| crystal | space group | system | method | remark | result |
|---|---|---|---|---|---|
| ordered ZnSn₀.₅Si₀.₅As₂ (1 1 0) surface | I4̄ | against: TiO2 | r2SCAN+rVV10 | - | surface semi-local DFT ionization potential (IP) 5.19 eV; E_vac − E_CBM (semilocal DFT) 4.16 eV |
| CrN2 | P-6m2 | at 600 K | r²SCAN | - | frequency at 50% cumulative lattice thermal conductivity 233 1/cm; frequency at 90% cumulative lattice thermal conductivity 404 1/cm |
| β-Na₂ThF₆ | - | - | r²SCAN | - | elastic modulus c11 81.8 GPa; elastic modulus c12 39.2 GPa; elastic modulus c13 35.2 GPa; elastic modulus c33 151 GPa; elastic modulus c44 31.9 GPa; elastic modulus c14 -3.1 GPa |
| SrSn₃S₄ | Pm | hydrogen interstitial (Hᵢ), at the allowed chemical potentials that minimize its formation energy | r2SCAN+rVV10 with HSE06 band edges | - | ΔE_f(q = +1) with the Fermi energy at the VBM 1.21 eV; ΔE_f(q = -1) with the Fermi energy at the VBM 2.27 eV |
| ZrRuSe | F4̄3m | - | GGA-PBEsol | - | Poisson's ratio ν_H in the Hill approximation 0.344; polycrystalline P-wave velocity 5.319 km/s; transverse elastic wave velocity in the polycrystal 2.592 km/s; Debye temperature from elastic wave velocities 328.8 K |
| Ru₂Ir₃Zn | P4/mmm | - | r²SCAN | - | bulk modulus B 293 GPa |
| cubic HfO₂(110) on an orthorhombic Ge₂ON₂(110) substrate | - | - | r2SCAN+rVV10 | - | work of separation W_sep 2.20 J m⁻²; shortest distance across the interface 1.78 Å; dipole potential step across the interface -2.05 eV |
| orthorhombic zinc monoantimonide | - | Sb-121 Moessbauer spectrometry | r2SCAN+rVV10 | - | Sb isomer shift δ (vs. InSb) 0.10 mm/s; eQV_zz(Sb) -12.18 mm/s; main component V_zz of the EFG tensor at Sb 27.8 ×10²¹ V/m²; EFG asymmetry parameter η at the Sb site 0.60 |
| InBAl₃Sb₅ | Imm2 | - | PET-OMat-S (machine-learned potential) | - | frequency of the lowest Γ-point optical mode (negative values denote imaginary frequencies) 37.15 1/cm |
| Au₅InSi | P4/mmm | - | HSE | - | calculated E_gap 0.00 eV |
| Ni₆In₂N | Fm3̄m | - | SOGGA | without LO-TO splitting | ω_max(Γ) 581 1/cm |
| KAg₃Cl₄ | I4̄2m | - | r2SCAN+rVV10 | - | DOS effective mass m_d* of the conduction band 0.34 mₑ; effective DOS N_c (T = 300 K) 5e+18 per cm³; ΔE to next CB 2.42 eV; effective mass (holes) 1.1 mₑ; valence-band density-of-states effective mass 1.6 mₑ; effective density of states in the valence band at 300 K 5.1e+19 per cm³ |
| cubic Mo(110) on a monoclinic SrNb₂O₆(010) substrate | - | - | r2SCAN+rVV10 | - | shortest distance across the interface 2.08 Å; dipole potential step across the interface 1.16 eV |
| La₃ScO₆ (213̄4) surface | R3̄ | top layer LaO, then LaO and O, from the bulk band edges | r²SCAN | - | surface IP 4.73 eV |
| Zr₂NiGe | P2₁/m | - | r²SCAN | - | modulus of elasticity in shear 66 GPa; tensile modulus 171 GPa |
| cerium silver arsenide (CeAgAs<sub>2</sub>) | P4/nmm | neutral antisite Ag on the Ce sublattice, 32-atom host supercell, chemical potentials taken from the elemental phases | GGA-PBEsol | - | formation enthalpy 4.20 eV |